First-principles data

| Compound | Space group | Method | Result |
|---|---|---|---|
| LaAs₂ | No. 14 | HSE06 | unit cell volume (12 atoms) 301.3 Å³; volume per atom 25.11 Å³ |
| H₄ZnO₂F₂ | No. 12 | vdW-DF | unit cell volume 161.9 Å³; number of atoms in the cell 18; volume per atom 8.997 Å³ |
| RbSrCaO₆I | No. 146 | r2SCAN | unit cell volume (hexagonal axes) 484.9 Å³; number of atoms in the cell 30; volume per atom 16.16 Å³ |
| Cu2Si | Fm-3m | r2SCAN-L | unit cell volume (12 atoms) 167.5 Å³; volume per atom 13.96 Å³ |
| Ni₃MoAl₂B₄ | No. 8 | SOGGA | unit cell volume 193.7 Å³; number of atoms in the cell 20 |
| Gd2CuO4 | I4/mmm | PBEsol | unit cell volume (14 atoms) 175.4 Å³; volume per atom 12.53 Å³ |
| Sr₃ZrAl₂O₉ | No. 164 | r2SCAN | unit cell volume 179.6 Å³; number of formula units Z 1 |
| Y3Ni2Ga7 | Cmmm | r2SCAN | unit cell volume 438.0 Å³; number of formula units Z 2; volume per atom 18.25 Å³ |
| Sn₃Se₄ | No. 166 | r2SCAN+rVV10 | unit cell volume (hexagonal axes) 555.4 Å³; number of formula units Z 3 |
| PbSn₅S₆ | No. 12 | HSEsol | unit cell volume 573.0 Å³; number of formula units Z 2 |
| VSn₂Pt₂Se₁₀ | No. 164 | rev-vdW-DF2 | unit cell volume (Z = 1) 341.9 Å³ |
| InAl₃GaSb₅ | No. 6 | PBEsol | unit cell volume 603.6 Å³; number of atoms in the cell 20 |
| Mg₂HfZrSb₄ | No. 10 | PET-OMat-S (machine-learned potential) | unit cell volume 206.4 Å³; number of formula units Z 1; volume per atom 25.80 Å³ |
| Co2PtRuSi4 | Pm | PBEsol | unit cell volume 101.3 Å³; number of formula units Z 1 |
| Ta₄Ir₅ | No. 139 | r2SCAN | unit cell volume (18 atoms) 283.9 Å³; volume per atom 15.77 Å³ |
| LiCaCrN3 | Cc | r2SCAN | unit cell volume (Z = 4) 304.8 Å³ |